r2SCAN+rVV10 shifted to the HSE06 gap run on C15H10F6S2 [P-1, no. 2] finished: refractive index at long wavelengths = 1.75, electronic permittivity = 3.05, refractive index at 589 nm = 1.80, birefringence at long wavelengths = 0.195, birefringence at 589 nm = 0.223, Abbe number = 19